First-principles data

| Crystal | Space group | Case | Method | Remark | Result |
|---|---|---|---|---|---|
| Be1 S2 Zn1 | Pmc21 | - | SG4 | - | minimum optical phonon frequency ω_min at the Γ point (imaginary modes negative) 73.42 cm-1 |
| Eu(OH)2·H2O | P21/m | - | DFT-r2SCAN | - | magnetization 1.09 T; Fermi-level spin polarization 89 % |
| C13H15ClN2O | P21 | - | r2SCAN+rVV10 | - | conduction-band density-of-states effective mass 3.9 m_e; effective density of states in the conduction band at 300 K 2e+20 cm⁻³; energy distance from the lowest conduction band to the next 0.16 eV; hole effective mass 11 m_e; density of states effective mass of holes 7.7 m_e; effective density of states in the valence band at 300 K 5.4e+20 cm⁻³ |
| Ag1 Ir1 Ru6 | P4/mmm | neutral O interstitial defect, 32-atom cell | DFT-PBEsol | - | N(E) within ~0.4 eV of EF 1.077 states/eV per atom |
| TlAlTe2 | I-42d | - | HSE06+D3 | - | net spin moment 0.00 μ_B/atom |
| glassy Si49Ga21Te30 | - | - | r2SCAN with HSE06's shift | a learned potential made the glass | n(1550 nm) 3.898 |
| As1 S2 Y3 | P-3m1 | - | DFT-PBEsol | - | minimum optical phonon frequency ω_min at the Γ point (imaginary modes negative) 111.0 cm-1; ρab (phonon-limited, 300 K) 22.69 μΩ·cm; phonon-induced electrical resistivity in the c direction at 300 K 24.46 μΩ·cm; λ 0.421; electron mean free path λ (300 K) 7.012 nm |
| Ge1 S3 Y1 | P21/c | - | DFT-r2SCAN | - | energy above the convex hull 65 meV per atom; E_coh 4.69 eV per atom; mass per unit volume 3.83 g/cc |
| Ni5 Si3 Sr1 | Cmcm | - | DFT-r2SCAN | - | nearest-neighbour bond length d(Ni–Si) 2.23 Å; nearest-neighbour bond length d(Sr–Si) 3.16 Å |
| Ag1 Ba2 Ga4 Ge3 | P-4m2 | neutral Ba monovacancy, 30-atom cell, from the pure elements | DFT-r2SCAN | - | defect formation energy 2.90 eV |
| marcasite-type RuSb2 | Pnnm | (110) surface, ending in Sb over Sb and 2 Ru | DFT-r2SCAN | - | outward relaxation of surface Sb atoms relative to the slab center -0.48 Å |
| Sc2TeS2 | Immm | F on Te's site | DFT-HSE06 | further charges may be stable | (0/+) defect level above the top of the valence band 1.50 eV; (0/+) defect level below the bottom of the conduction band 0.03 eV |